norsethite barium magnesium carbonate [R-3c], small hole polaron by r²SCAN => stabilisation energy of the self-trapped state 0.89 eV, Et − Ev 2.16 eV, structural distortion energy ΔE_dist 1.27 eV, hopping barrier 0.31 eV
monoclinic BaZn2(PO4)2 [P21/c], small hole polaron by r²SCAN => stabilisation energy of the self-trapped state 0.96 eV, Et − Ev 2.29 eV, structural distortion energy ΔE_dist 1.33 eV
Ag6W3O8(TeO3)4 [C2/c], self-trapped hole by r²SCAN => stabilisation energy of the self-trapped state 0.73 eV, Et − Ev 1.47 eV, structural distortion energy ΔE_dist 0.74 eV, hopping barrier 0.21 eV
orthorhombic Ba2OSe [Pmn21], self-localized electron by r2SCAN+rVV10 (remark: no self-trapped carrier was found) => stabilisation energy of the self-trapped state 0.00 eV